Simulation summary

1. Si$_5$C$_3$ (Cm): PBEsol volume of the unit cell 200.8 Å³, number of atoms in the cell 16
2. CsRbSrSe2O8 (R3m): MACE-MPA-0 (machine-learned potential) unit-cell volume (hexagonal axes, Z = 3) 707.2 Å³, volume per atom 18.13 Å³